| Crystal | Space group | Functional | Remark | Result | expt. |
|---|---|---|---|---|---|
| Ga₂NiTe₄ | P1 | r2SCAN+rVV10 | - | heat capacity Cv at 50 K 75.6 J/(mol K); heat capacity Cv at 100 K 128.1 J/(mol K); heat capacity Cv at 200 K 160.3 J/(mol K); heat capacity Cv at 298 K 168.0 J/(mol K); heat capacity Cv at 600 K 172.9 J/(mol K); heat capacity Cv at 1000 K 174.3 J/(mol K) | - |
| BaLaPt2 | P4/mmm | DFT (r2SCAN) | - | E above hull 49 meV/atom; cohesive energy 5.37 eV per atom; density of states at the Fermi energy 0.51 per eV per atom; Sommerfeld constant without mass enhancement 4.80 mJ/(mol K²); ρ_calc 10.52 g/cc; formation energy per atom including spin-orbit coupling -0.975 eV per atom | - |
| SnRhLu | P-62m | DFT (r2SCAN) | - | E above hull 0.0 meV/atom; cohesive energy 5.27 eV per atom; density of states at the Fermi energy 0.53 per eV per atom; Sommerfeld constant without mass enhancement 3.78 mJ/(mol K²); ρ_calc 10.97 g/cc; formation energy per atom including spin-orbit coupling -0.923 eV per atom | - |
| Sc₂Te | I4/mmm | DFT (r2SCAN) | - | E above hull 41 meV/atom; cohesive energy 4.32 eV per atom; density of states at the Fermi energy 0.54 per eV per atom; Sommerfeld constant without mass enhancement 3.84 mJ/(mol K²); ρ_calc 5.29 g/cc; formation energy per atom including spin-orbit coupling -0.875 eV per atom | - |
| ZnPt₃Sm₄ | Pmm2 | PBEsol+DMFT at 600 K with a fixed double counting | 4f levels left out | magnetic-ion contribution to the states at the poorer edge of the DMFT gap (0 if there is no gap or a wide band sets it) 0.00 %; electronic heat capacity coefficient by DMFT 11.76 mJ/(mol K²) | - |
| NbZrGeC | P-3m1 | DFT (r2SCAN) | - | E above hull 53 meV/atom; cohesive energy 6.65 eV per atom; density of states at the Fermi energy 0.36 per eV per atom; Sommerfeld constant without mass enhancement 3.40 mJ/(mol K²); ρ_calc 7.23 g/cc | - |
| B1 cadmium(II) oxide (CdO) | - | DFT (r2SCAN) | - | phonon entropy at 50 K 4.6 J/(mol K); phonon entropy at 100 K 16.6 J/(mol K); phonon entropy at 200 K 39.0 J/(mol K); phonon entropy at 298 K 55.8 J/(mol K); phonon entropy at 600 K 88.4 J/(mol K); phonon entropy at 1000 K 113.4 J/(mol K) | standard entropy = 54.8 J/(mol K) (monteponite, 298.15 K) |
| Pt3Ga with Sb on 4 of 8 Ga sites | - | DFT (r2SCAN) | - | relative formation volume -11.14 %; ΔHf -0.3451 eV/atom; ΔE vs. competing phases 0.0133 eV/atom | - |
| amorphous Al86Ti14 oxide | - | r2SCAN+rVV10 | a learned potential made the glass | S_vib(300 K) 1.60 k_B per atom; zero-point energy per atom 89.0 meV/atom | - |
| VB₃ | R-3m | PBEsol+DMFT | - | γel 1.456 mJ/(mol K²) | - |
| double perovskite MgBa₂TeO₆ | - | DFT (r2SCAN) | - | phonon entropy at 50 K 13 J/(mol K); phonon entropy at 100 K 54 J/(mol K); phonon entropy at 200 K 142 J/(mol K); phonon entropy at 298 K 214 J/(mol K); phonon entropy at 600 K 367 J/(mol K); phonon entropy at 1000 K 490 J/(mol K) | - |
| Ir₄RhHf₅ | P4/mmm | PBEsol+DMFT | - | γel 21.31 mJ/(mol K²) | - |
| Ti₃TaHf₂N₆ | R32 | PBEsol+DMFT | - | γel 10.39 mJ/(mol K²) | - |
| HfRh4Zn3 | R-3m | DFT (r2SCAN) | - | E above hull 16 meV/atom; cohesive energy 4.76 eV per atom; density of states at the Fermi energy 0.40 per eV per atom; Sommerfeld constant without mass enhancement 7.52 mJ/(mol K²); ρ_calc 11.49 g/cc; formation energy per atom including spin-orbit coupling -0.693 eV per atom | - |
| Nb₇S₈ | P3m1 | DFT (r2SCAN) | - | E above hull 54 meV/atom; cohesive energy 5.75 eV per atom; density of states at the Fermi energy 0.56 per eV per atom; Sommerfeld constant without mass enhancement 20.0 mJ/(mol K²); ρ_calc 5.93 g/cc | - |
| antiperovskite InCo₃N | - | PBEsol+DMFT | - | γel 32.115 mJ/(mol K²) | - |
| CoTaTi | Fmmm | PBEsol+DMFT | - | γel 9.267 mJ/(mol K²) | - |
| ZnPtRhTi | F-43m | DFT (r2SCAN) | - | E above hull 64 meV/atom; cohesive energy 5.14 eV per atom; density of states at the Fermi energy 0.80 per eV per atom; Sommerfeld constant without mass enhancement 7.52 mJ/(mol K²); ρ_calc 11.89 g/cc; formation energy per atom including spin-orbit coupling -0.808 eV per atom | - |
| TiAlCuS₄ | Imma | DFT (r2SCAN) | - | phonon entropy at 50 K 12.6 J/(mol K); phonon entropy at 100 K 49.0 J/(mol K); phonon entropy at 200 K 125.3 J/(mol K); phonon entropy at 298 K 184.1 J/(mol K); phonon entropy at 600 K 298.2 J/(mol K); phonon entropy at 1000 K 385.7 J/(mol K) | - |
| melt-quenched amorphous NbTiTaOx (Nb:Ti:Ta = 57:37:6) | - | r2SCAN+rVV10 | a learned potential made the glass | S_vib(300 K) 2.24 k_B per atom; zero-point energy per atom 72.8 meV/atom | - |
| SnZr₂Ge₃ | Pmma | r2SCAN, harmonic | - | ratio of upper to lower edge energy of the lowest-energy phonon gap with the r2SCAN meta-GGA (taken as 1 if gapless) 1; zero-point energy (r2SCAN) 29.3 meV/atom; r2SCAN vibrational entropy at 298 K 202.8 J/(mol K) | - |
| Au₅Pm | F-43m | r2SCAN, harmonic | - | ratio of upper to lower edge energy of the lowest-energy phonon gap with the r2SCAN meta-GGA (taken as 1 if gapless) 1; zero-point energy (r2SCAN) 15.2 meV/atom; r2SCAN vibrational entropy at 298 K 317.4 J/(mol K) | - |
| Cd₃SrO₄ | P2/c | harmonic phonons in HSE06 (as a correction to r2SCAN's) | - | S_vib (298 K, HSE06) 224.8 J/(mol K); lattice heat capacity at 298 K from HSE06 harmonic phonons 176.8 J/(mol K); upper edge divided by lower edge of the lowest-frequency gap in the HSE06 phonon spectrum (set to 1 without a gap) 1; HSE06 highest zone-center phonon frequency without the non-analytical correction 471 cm-1; HSE06 imaginary soft-mode frequency (most negative value, 0 if none) 0 cm-1; wavenumber of the lowest-lying q = 0 optical phonon at the HSE06 level (negative for an unstable mode) 89 cm-1 | - |
| InGa2AlP4 | I-4 | PET-OMAD-S (machine-learned potential) | - | frequency of the lowest Γ-point optical mode (negative values denote imaginary frequencies) 83.68 cm-1; isotropically averaged linear thermal expansion coefficient (TEC) at 300 K 4.097 ×10⁻⁶ K⁻¹; macroscopic Grüneisen parameter at 300 K 0.549; molar heat capacity at constant pressure and 300 K 175.28 J/(mol K); S_298.15 217.92 J/(mol K) | - |